With r2SCAN, we obtain for Cs4EuMg3F12 (space group R-3m) a nearest-neighbour bond length d(Mg–F) of 1.95 Å, a nearest-neighbour bond length d(Eu–F) of 2.41 Å and a nearest-neighbour bond length d(Cs–F) of 3.10 Å.

With r2SCAN, we obtain for Cu2Si2AsP3 (space group C2) (at 600 kelvin) a cutoff frequency for 50% of the phonon heat transport of 50 cm^-1 and a cutoff frequency for 90% of the phonon heat transport of 115 cm^-1.

With r2SCAN+rVV10, we obtain for Ba3Cu2Zn2As4 (space group P-3m1) (at 300 kelvin) a cubic anharmonicity of the forces at classical thermal amplitudes as a percentage of the harmonic term of 23, a four-phonon share of heat-carrying phonon scattering in per cent of 6 and a wave-like tunneling share of κL in percent of 4.

With r2SCAN+rVV10 shifted to the HSE06 gap, we obtain for Tl2Pb2USe6 (space group C2/m) a static refractive index n(0) of 2.95, an electronic dielectric constant of 8.68, a 589 nm refractive index of 3.50, a birefringence Δn at long wavelengths of 0.254, a 589 nm birefringence of 0.547 and a direct-transition absorption onset at α = 1 × 10⁴ cm⁻¹ of 2.23 eV.

Calculations on Nb2Au (space group Fmmm) with r2SCAN yield a DOS at the Fermi level (SOC included) of 0.64 per eV per atom.

With r2SCAN+rVV10, we obtain for LuOI (space group P4/nmm) a mean onsite force constant of the lutetium atoms of 211 N/m, a mean onsite force constant of the oxygen atoms of 206 N/m and a mean onsite force constant of the iodine atoms of 56 N/m.

Calculations on tetragonal CdGeAs2(110) grown on tetragonal CdSnP2(110) with r2SCAN+rVV10 (remark: not checked against measurements) yield a barrier height for holes going from CdGeAs2 to CdSnP2 of 0.32 eV and a barrier height for electrons going from CdSnP2 to CdGeAs2 of -0.39 eV.

Calculations on CsRuHBr6 (space group P-1) with r2SCAN+rVV10 yield a volume of 30 A^3/atom.

Calculations on Ni5(SeO3)4Br2 (space group P-1) with r2SCAN+U yield an average Bader volume of Ni of 9.9 Å^3, an average Bader volume of Se of 16.2 Å^3, an average Bader volume of Br of 35.3 Å^3 and an average Bader volume of O of 12.8 Å^3.

With r2SCAN+U+rVV10, we obtain for KCrVCl6 (space group P-31c) a spacing between the uppermost valence band and the next one of like spin of 0.00 eV and an energy offset to the valence-band maximum of the other spin channel of 2.30 eV.

Calculations on a cubic SrF2(111)/CaFe2O4-type SrY2O4(001) junction with r2SCAN+rVV10 yield an interface separation energy of 0.871 J m⁻², a minimum interfacial distance of 2.39 Å and a dipole potential step across the interface of -0.0234 eV.

Calculations on CsRbNiC2 (space group P-6m2) with r2SCAN (remark: doubtful) yield a conduction-band effective mass of 0.30 m0.